formula	space group	system	theory	remark	result
tetragonal PbSnTe2	No. 123	conduction electrons	r2SCAN with spin–orbit coupling	The undoped crystal's own electrons and holes change the coefficient by 10 μV/K or more up to 10¹⁹ per cm³ at 300 K, up to 10¹⁹ at 600 K and up to 10²⁰ at 900 K, and the second set's often at heavier doping and lower temperature too. Those values, of which some even have their sign reversed, hang on the gap, and on giving electrons and holes the same relaxation time. r2SCAN usually makes a gap too narrow. HSE06 gives these bands a gap of 0.04 eV	maximum power factor per unit relaxation time (PF/τ) for Seebeck magnitudes ≥ 100 μV/K at 600 K 9.3 ×10¹⁰ W/(m K² s)
orthorhombic Sr3TeSe2	No. 71	holes	HSE06 with spin–orbit coupling	-	maximum power factor per unit relaxation time (PF/τ) for Seebeck magnitudes ≥ 100 μV/K at 300 K 3.6 ×10¹⁰ W/(m K² s)
hexagonal HoAgSn	No. 186	conduction electrons	HSE06 hybrid DFT	-	maximum PF/τ at 300 K 1.6 ×10¹⁰ W/(m K² s); maximum PF/τ at 600 K 5.9 ×10¹⁰ W/(m K² s); maximum PF/τ at 900 K 12 ×10¹⁰ W/(m K² s)
defect chalcopyrite CdAl2S4	-	conduction electrons	HSE06 with spin–orbit coupling	-	maximum PF/τ at 300 K 2.2 ×10¹⁰ W/(m K² s); maximum PF/τ at 600 K 5.9 ×10¹⁰ W/(m K² s); maximum PF/τ at 900 K 12 ×10¹⁰ W/(m K² s)
tetragonal Mg2B24C	No. 118	conduction electrons	HSE06 with spin–orbit coupling	-	maximum power factor per unit relaxation time (PF/τ) for Seebeck magnitudes ≥ 100 μV/K at 300 K 6.2 ×10¹⁰ W/(m K² s)
monoclinic In2HfS3	No. 11	conduction electrons	HSE06 with spin–orbit coupling	-	maximum PF/τ at 300 K 7.4 ×10¹⁰ W/(m K² s); maximum PF/τ at 600 K 22 ×10¹⁰ W/(m K² s); maximum PF/τ at 900 K 39 ×10¹⁰ W/(m K² s)
rhombohedral Ca4PdO6	No. 167	conduction electrons	r2SCAN with spin–orbit coupling	-	maximum PF/τ at 300 K 17 ×10¹⁰ W/(m K² s); maximum PF/τ at 600 K 32 ×10¹⁰ W/(m K² s); maximum PF/τ at 900 K 35 ×10¹⁰ W/(m K² s)
tetragonal Ba2Ca2BiAsO	No. 107	holes	HSE06 with spin–orbit coupling	-	maximum PF/τ at 300 K 4.6 ×10¹⁰ W/(m K² s); maximum PF/τ at 600 K 9.7 ×10¹⁰ W/(m K² s); maximum PF/τ at 900 K 14 ×10¹⁰ W/(m K² s)
cubic HfRh3B	No. 221	holes	r2SCAN with spin–orbit coupling	The undoped crystal's own electrons and holes change the coefficient by 10 μV/K or more up to 10²⁰ per cm³ at 300 K, up to 10²¹ at 600 K and up to 10²¹ at 900 K, and the second set's often at heavier doping and lower temperature too. Those values, of which some even have their sign reversed, hang on the gap, and on giving electrons and holes the same relaxation time. r2SCAN usually makes a gap too narrow. HSE06 gives these bands a gap of 0.11 eV	maximum PF/τ at 300 K 39 ×10¹⁰ W/(m K² s); maximum PF/τ at 600 K 84 ×10¹⁰ W/(m K² s); maximum PF/τ at 900 K 95 ×10¹⁰ W/(m K² s)
tetragonal CuSbAs2	No. 122	conduction electrons	HSE06 with spin–orbit coupling	-	maximum power factor per unit relaxation time (PF/τ) for Seebeck magnitudes ≥ 100 μV/K at 600 K 41 ×10¹⁰ W/(m K² s)
orthorhombic Cu3NbSe2S2	No. 35	holes	r2SCAN with spin–orbit coupling	-	maximum PF/τ at 300 K 13 ×10¹⁰ W/(m K² s); maximum PF/τ at 600 K 36 ×10¹⁰ W/(m K² s); maximum PF/τ at 900 K 52 ×10¹⁰ W/(m K² s)
tetragonal double perovskite Sr2CaWO6	-	conduction electrons	HSE06 with spin–orbit coupling	-	maximum PF/τ at 300 K 14 ×10¹⁰ W/(m K² s); maximum PF/τ at 600 K 38 ×10¹⁰ W/(m K² s); maximum PF/τ at 900 K 53 ×10¹⁰ W/(m K² s)
orthorhombic C6H6CuN5	No. 59	holes	r2SCAN with spin–orbit coupling	-	maximum PF/τ at 300 K 12 ×10¹⁰ W/(m K² s); maximum PF/τ at 600 K 14 ×10¹⁰ W/(m K² s); maximum PF/τ at 900 K 12 ×10¹⁰ W/(m K² s)
Ba2MgSeO6	Fm-3m	electrons	HSE06 with spin–orbit coupling	-	maximum PF/τ at 300 K 2.4 ×10¹⁰ W/(m K² s); maximum PF/τ at 600 K 6.6 ×10¹⁰ W/(m K² s); maximum PF/τ at 900 K 12 ×10¹⁰ W/(m K² s)
Ba(SCN)2	C2/c	holes	HSE06 with spin–orbit coupling	The holes are so heavy that they may hop rather than move in bands, which the calculation assumes	maximum PF/τ at 300 K 9.0 ×10¹⁰ W/(m K² s); maximum PF/τ at 600 K 12 ×10¹⁰ W/(m K² s); maximum PF/τ at 900 K 14 ×10¹⁰ W/(m K² s)
trigonal CaVSbO6	No. 163	holes	r2SCAN with spin–orbit coupling	The holes are so heavy that they may hop rather than move in bands, which the calculation assumes	maximum PF/τ at 300 K 21 ×10¹⁰ W/(m K² s); maximum PF/τ at 600 K 23 ×10¹⁰ W/(m K² s); maximum PF/τ at 900 K 23 ×10¹⁰ W/(m K² s)
La2Bi2Ti3O12	I4/mmm	electrons	r2SCAN with spin–orbit coupling	-	maximum PF/τ at 300 K 5.7 ×10¹⁰ W/(m K² s); maximum PF/τ at 600 K 18 ×10¹⁰ W/(m K² s); maximum PF/τ at 900 K 33 ×10¹⁰ W/(m K² s)
monoclinic Ba6OSe3S2	No. 12	conduction electrons	r2SCAN with spin–orbit coupling	-	maximum PF/τ at 600 K 28 ×10¹⁰ W/(m K² s); maximum PF/τ at 900 K 49 ×10¹⁰ W/(m K² s)
orthorhombic BaF2	Pnma	electrons	HSE06 with spin–orbit coupling	-	maximum PF/τ at 300 K 5.9 ×10¹⁰ W/(m K² s); maximum PF/τ at 600 K 17 ×10¹⁰ W/(m K² s); maximum PF/τ at 900 K 30 ×10¹⁰ W/(m K² s)
triclinic CdC2O2N2H6I2	No. 2	holes	r2SCAN with spin–orbit coupling	-	maximum PF/τ at 300 K 20 ×10¹⁰ W/(m K² s); maximum PF/τ at 600 K 27 ×10¹⁰ W/(m K² s); maximum PF/τ at 900 K 30 ×10¹⁰ W/(m K² s)
hexagonal BaTiO3	-	conduction electrons	HSE06 with spin–orbit coupling	-	maximum PF/τ at 900 K 36 ×10¹⁰ W/(m K² s)
Al2GeO5	Cmcm	holes	r2SCAN with spin–orbit coupling	-	maximum PF/τ at 300 K 25 ×10¹⁰ W/(m K² s); maximum PF/τ at 600 K 39 ×10¹⁰ W/(m K² s); maximum PF/τ at 900 K 43 ×10¹⁰ W/(m K² s)
LiNbO3-type MgSnO3	-	holes	HSE06 with spin–orbit coupling	-	maximum PF/τ at 300 K 28 ×10¹⁰ W/(m K² s); maximum PF/τ at 600 K 41 ×10¹⁰ W/(m K² s); maximum PF/τ at 900 K 43 ×10¹⁰ W/(m K² s)
BaAlH5	Pna21	holes	r2SCAN with spin–orbit coupling	-	maximum PF/τ at 300 K 7.4 ×10¹⁰ W/(m K² s); maximum PF/τ at 600 K 19 ×10¹⁰ W/(m K² s); maximum PF/τ at 900 K 30 ×10¹⁰ W/(m K² s)
thortveitite-type Mg2P2O7	-	conduction electrons	HSE06 with spin–orbit coupling	-	maximum PF/τ at 300 K 2.9 ×10¹⁰ W/(m K² s); maximum PF/τ at 600 K 8.0 ×10¹⁰ W/(m K² s); maximum PF/τ at 900 K 14 ×10¹⁰ W/(m K² s)
tetragonal HfZr2Pt4Sb4	No. 121	conduction electrons	r2SCAN with spin–orbit coupling	The undoped crystal's own electrons and holes change the coefficient by 10 μV/K or more up to 10¹⁸ per cm³ at 900 K, and the second set's often at heavier doping and lower temperature too. Those values hang on the gap, and on giving electrons and holes the same relaxation time. HSE06 gives these bands a gap of 1.15 eV	maximum PF/τ at 300 K 8.4 ×10¹⁰ W/(m K² s); maximum PF/τ at 600 K 28 ×10¹⁰ W/(m K² s); maximum PF/τ at 900 K 48 ×10¹⁰ W/(m K² s)
tetragonal ZrSnTe	No. 129	holes	HSE06 with spin–orbit coupling	-	maximum PF/τ at 300 K 46 ×10¹⁰ W/(m K² s); maximum PF/τ at 600 K 59 ×10¹⁰ W/(m K² s)
monoclinic CsAs3O8	No. 15	holes	r2SCAN with spin–orbit coupling	-	maximum PF/τ at 300 K 6.3 ×10¹⁰ W/(m K² s); maximum PF/τ at 600 K 8.5 ×10¹⁰ W/(m K² s); maximum PF/τ at 900 K 8.4 ×10¹⁰ W/(m K² s)
Li2ZnGeS4	Pc	holes	HSE06 with spin–orbit coupling	-	maximum PF/τ at 300 K 9.3 ×10¹⁰ W/(m K² s); maximum PF/τ at 600 K 22 ×10¹⁰ W/(m K² s); maximum PF/τ at 900 K 30 ×10¹⁰ W/(m K² s)
HfZr2Ni4Sb4	I-42m	holes	r2SCAN with spin–orbit coupling	The undoped crystal's own electrons and holes change the coefficient by 10 μV/K or more up to 10¹⁸ per cm³ at 600 K and up to 10¹⁹ at 900 K, and the second set's often at heavier doping and lower temperature too. Those values, of which some even have their sign reversed, hang on the gap, and on giving electrons and holes the same relaxation time. HSE06 gives these bands a gap of 0.82 eV	maximum PF/τ at 300 K 23 ×10¹⁰ W/(m K² s); maximum PF/τ at 600 K 49 ×10¹⁰ W/(m K² s); maximum PF/τ at 900 K 58 ×10¹⁰ W/(m K² s)
orthorhombic Ba2Ge5N8	No. 31	holes	HSE06 with spin–orbit coupling	-	maximum PF/τ at 300 K 23 ×10¹⁰ W/(m K² s); maximum PF/τ at 600 K 31 ×10¹⁰ W/(m K² s); maximum PF/τ at 900 K 35 ×10¹⁰ W/(m K² s)
monoclinic Sr2ZnAsN	No. 11	holes	HSE06 with spin–orbit coupling	-	maximum PF/τ at 300 K 8.2 ×10¹⁰ W/(m K² s); maximum PF/τ at 600 K 22 ×10¹⁰ W/(m K² s); maximum PF/τ at 900 K 34 ×10¹⁰ W/(m K² s)